We ran r²SCAN on Ni₃Au₂In₂ (R3̄m, rhombohedral) and found that its states at the Fermi level per eV per atom of its element (Ni 3d) is 0.69, its states at the Fermi level per eV per atom of its element (Au 5d) is 0.12, its states at the Fermi level per eV per atom of its element (In 5s) is 0.095 and its states at the Fermi level per eV per atom of its element (In 5p) is 0.36.
We ran r²SCAN on EuYbPd₂Pb₄ (Amm2, orthorhombic) and found that its states at the Fermi level per eV per atom of its element (Pb 6p) is 0.34.
When NiRu₅Ga₆ (Immm, orthorhombic) is calculated with r²SCAN, the states at the Fermi level per eV per atom of its element (Ni 3d) is 0.43, the states at the Fermi level per eV per atom of its element (Ru 4d) is 0.89, the states at the Fermi level per eV per atom of its element (Ga 4s) is 0.007 and the states at the Fermi level per eV per atom of its element (Ga 4p) is 0.11.
When HfPt₅P (P4/mmm, tetragonal) is calculated with r²SCAN, the states at the Fermi level per eV per atom of its element (Hf 5d) is 0.19, the states at the Fermi level per eV per atom of its element (Pt 5d) is 0.27 and the states at the Fermi level per eV per atom of its element (P 3p) is 0.36.
When Ba₃BiZr₂O₉ (P3̄m1, trigonal) is calculated with r²SCAN, the states at the Fermi level per eV per atom of its element (Ba 5d) is 0.00, the states at the Fermi level per eV per atom of its element (Bi 6s) is 0.10, the states at the Fermi level per eV per atom of its element (Bi 6p) is 0.00, the states at the Fermi level per eV per atom of its element (Zr 4d) is 0.012 and the states at the Fermi level per eV per atom of its element (O 2p) is 0.026.
We ran r²SCAN on HfFe3Si2 (C2/m) and found that its states at the Fermi level per eV per atom of its element (Hf 5d) is 0.41, its states at the Fermi level per eV per atom of its element (Fe 3d) is 0.46 and its states at the Fermi level per eV per atom of its element (Si 3p) is 0.15.
We ran r²SCAN on Mo₂Mn₃Fe (P6₃/mmc, hexagonal) and found that its states at the Fermi level per eV per atom of its element (Mo 4d) is 0.68, its states at the Fermi level per eV per atom of its element (Mn 3d) is 0.70 and its states at the Fermi level per eV per atom of its element (Fe 3d) is 0.64.
We ran r2SCAN+U on In₂Cr₃O₈ (C2/m, monoclinic) and found that its states at the Fermi level per eV per atom of its element (In 5s) is 0.027, its states at the Fermi level per eV per atom of its element (In 5p) is 0.034, its states at the Fermi level per eV per atom of its element (Cr 3d) is 0.71 and its states at the Fermi level per eV per atom of its element (O 2p) is 0.22.
We ran r²SCAN on CaAgZn3 (I4mm) and found that its states at the Fermi level per eV per atom of its element (Ca 3d) is 0.72, its states at the Fermi level per eV per atom of its element (Ag 4d) is 0.041 and its states at the Fermi level per eV per atom of its element (Zn 3d) is 0.007.
When Sr₂AgGa (P2₁/m, monoclinic) is calculated with r²SCAN, the states at the Fermi level per eV per atom of its element (Sr 4d) is 0.43, the states at the Fermi level per eV per atom of its element (Ag 4d) is 0.050, the states at the Fermi level per eV per atom of its element (Ga 4s) is 0.020 and the states at the Fermi level per eV per atom of its element (Ga 4p) is 0.97.
When FrRb2As (Cmcm) is calculated with r2SCAN+rVV10, the states at the Fermi level per eV per atom of its element (As 4s) is 0.002 and the states at the Fermi level per eV per atom of its element (As 4p) is 0.43.
When Y6GeS4 (Cmcm) is calculated with r²SCAN, the states at the Fermi level per eV per atom of its element (Y 4d) is 0.67, the states at the Fermi level per eV per atom of its element (Ge 4s) is 0.010, the states at the Fermi level per eV per atom of its element (Ge 4p) is 0.094 and the states at the Fermi level per eV per atom of its element (S 3p) is 0.059.
We ran r²SCAN on Ca₃YCo₈P₈ (P4/mmm, tetragonal) and found that its states at the Fermi level per eV per atom of its element (Ca 3d) is 0.25, its states at the Fermi level per eV per atom of its element (Y 4d) is 0.41, its states at the Fermi level per eV per atom of its element (Co 3d) is 0.56 and its states at the Fermi level per eV per atom of its element (P 3p) is 0.20.
When LaY₂AlO (P4/mmm, tetragonal) is calculated with r²SCAN, the states at the Fermi level per eV per atom of its element (La 5d) is 0.87, the states at the Fermi level per eV per atom of its element (La 4f) is 0.10, the states at the Fermi level per eV per atom of its element (Y 4d) is 0.80, the states at the Fermi level per eV per atom of its element (Al 3p) is 0.13 and the states at the Fermi level per eV per atom of its element (O 2p) is 0.072.
We ran r²SCAN on LaAu2InGe (P4/nmm) and found that its states at the Fermi level per eV per atom of its element (Ge 4p) is 0.33.
When Np3As4 (I-43d) is calculated with r²SCAN, the states at the Fermi level per eV per atom of its element (Np 6d) is 0.23, the states at the Fermi level per eV per atom of its element (Np 5f) is 0.84, the states at the Fermi level per eV per atom of its element (As 4s) is 0.012 and the states at the Fermi level per eV per atom of its element (As 4p) is 0.39.